Crystal & Symmetry & System & Functional & Remark & Result \\
\hline
Na$_5$BiTe$_4$ & Immm, No. 71 & - & r²SCAN+rVV10 & - & hole effective mass along the b axis 0.16 m_e; effective hole mass parallel to a 1.0 m_e \\
In$_2$Al$_2$NP$_3$ & Amm2, No. 38 & - & r²SCAN & - & ΔE$_f$ -0.46 eV/atom \\
monolayer InSe on TiS2 & - & - & r²SCAN+rVV10 & - & work of adhesion W$_{adh}$ for rigid separation 0.235 J/m2; interlayer spacing at the contact 3.346 angstrom; contact work function 5.989 eV; VL shift on addition of the two-dimensional layer -0.208 eV \\
alpha-GaO(OH) & Pnma, No. 62 & - & r²SCAN & - & electron m* (∥ b) 0.30 m_e; electron effective mass along a 0.31 m_e; effective mass of electrons along the crystallographic c axis 0.35 m_e \\
La$_4$Sb$_2$AsTe & P2/m, No. 10 & - & r²SCAN+rVV10 & - & stiffness matrix element C$_{11}$ 107 GPa; stiffness matrix element C$_{12}$ 32.3 GPa; stiffness matrix element C$_{13}$ 46.9 GPa; stiffness matrix element C$_{22}$ 107 GPa; stiffness matrix element C$_{23}$ 47.2 GPa; stiffness matrix element C$_{33}$ 92.4 GPa \\
CuAsO$_3$ & R$\bar{3}$, No. 148 & electrons as charge carriers & r²SCAN + SOC & The undoped crystal's own electrons and holes change the coefficient by 10 μV/K or more up to 10²⁰ per cm³ at 300 K, up to 10²⁰ at 600 K and up to 10²⁰ at 900 K, and the second set's often at heavier doping and lower temperature too. Those values hang on the overlap, and on giving electrons and holes the same relaxation time. r2SCAN can close a real gap. HSE06 gives these bands a gap of 0.80 eV & (S²σ/τ)_max at T = 300 K 2.7 ×10¹⁰ W/(m K² s); (S²σ/τ)_max at T = 600 K 6.5 ×10¹⁰ W/(m K² s); (S²σ/τ)_max at T = 900 K 11 ×10¹⁰ W/(m K² s) \\
Rb$_2$CaMgSb$_2$ & P$\bar{4}$m2, No. 115 & - & r²SCAN+rVV10 & - & bulk modulus B$_0$ 23 GPa \\
Ca$_2$InAlO$_5$ & Cmc2$_1$, No. 36 & - & r²SCAN & - & density of states effective mass for electrons 0.38 m_e; N$_c$ at 300 K 6e+18 cm^-3; gap to the next-higher conduction band 1.18 eV; hole mass 3.6 m_e; density of states effective mass of holes 6.6 m_e; effective valence band density of states (300 K) 4.2e+20 cm^-3 \\
ScAgGaSn & Pmmm, No. 47 & - & r²SCAN & - & shear modulus of elasticity 40.3 GPa; Young's modulus E 104 GPa; Poisson's ratio ν 0.29; mass density 7.29 g cm⁻³; hydrostatic bulk modulus 83.5 GPa; A^U 0.13 \\
Fe$_5$Ir$_7$ & Cmmm, No. 65 & - & r²SCAN & - & total m$_s$ (with SOC) 2.19 μB per formula unit \\
SnV$_3$Br$_8$ & R$\bar{3}$m, No. 166 & tin-119 Mössbauer spectra & r²SCAN+rVV10 & - & δ$_{IS}$ (Sn, rel. to CaSnO$_3$ or SnO$_2$) 4.31 mm/s; Mössbauer quadrupole splitting of tin -0.20 mm/s; main component V$_{zz}$ of the EFG tensor at Sn 2.44 ×10²¹ V/m²; electric field gradient asymmetry η at the tin nucleus 0.00 \\
ML MoS$_2$ in contact with RuO$_2$(110) & - & - & r²SCAN+rVV10 & - & work of adhesion W$_{adh}$ for rigid separation 0.440 J/m2; interlayer spacing at the contact 2.34 angstrom; contact work function 5.51 eV; VL shift on addition of the two-dimensional layer -0.124 eV \\
Ca$_3$Cu$_2$Zn$_2$P$_4$ & P$\bar{3}$m1, No. 164 & evaluated at temperature T = 300 K & r²SCAN & - & median free path of the heat carriers 37 nm; v$_{median}$ of heat-carrying phonons 3.0 km/s; τ$_{median}$ of heat-conducting phonons 12 ps \\
α-GaTe & - & bromine substitutional on tellurium ($\mathrm{Br_{Te}}$), crystallographic site 4i, (x, y, z) = (0.04, 0, 0.33) & HSE & - & transition level (+1/−1) above E$_v$ 1.17 eV; transition level (+1/−1) below E$_c$ 0.51 eV \\
HfNiRhPd & Pmmm, No. 47 & - & r²SCAN & - & normalized volume derivative of the magnetic moment, (V/M)(dM/dV) 1.68; hydrostatic bulk modulus 206 GPa \\
LuBi2O4I & P4/mmm & - & r²SCAN & - & r.m.s. amplitude of thermal vibration of I along the c-axis at T = 298 K 0.132 angstrom; square root of the mean-square displacement (MSD) of I along an axis normal to c at 298 K 0.104 angstrom \\